Calculated properties

Calculations on ordered Ga0.8Al0.2P (space group No. 44) with PBE yield a conventional cell volume (20 atoms) of 416.9 Å³.